{"compound": "Na2MnSnI6", "space_group": "R3", "method": "MACE-MPA-0 (machine-learned potential)", "volume of the unit cell (hexagonal axes, 30 atoms) [Å³]": 1153}
{"compound": "orthorhombic ordered Sn0.5Ge0.2Si0.3", "space_group": "Imm2", "method": "LDA", "volume of the unit cell (20 atoms) [Å³]": 541.1, "volume per atom [Å³]": 27.06}
{"compound": "ErCmS3", "space_group": "Cmcm", "method": "r²SCAN", "volume of the unit cell [Å³]": 460.2, "number of atoms in the cell": 20, "volume per atom [Å³]": 23.01}
{"compound": "orthorhombic In5GaSb6", "space_group": "C222", "method": "r²SCAN", "volume of the unit cell [Å³]": 818.7, "number of atoms in the cell": 24}
{"compound": "monoclinic Nd2ZnIrO6", "space_group": "P21/c", "method": "r²SCAN", "volume of the unit cell (20 atoms) [Å³]": 245.4}
{"compound": "cubic CrFe4Rh", "space_group": "F-43m", "method": "LDA", "remark": "doubtful", "volume of the unit cell [Å³]": 263.3, "number of atoms in the cell": 24, "volume per atom [Å³]": 10.97}
{"compound": "tetragonal Ca2YbIn2H2", "space_group": "I4/mmm", "method": "r²SCAN", "volume of the unit cell (14 atoms) [Å³]": 300.6}
{"compound": "trigonal GaBNSb", "space_group": "P3m1", "method": "LDA", "volume of the unit cell [Å³]": 58.41, "number of formula units Z": 1}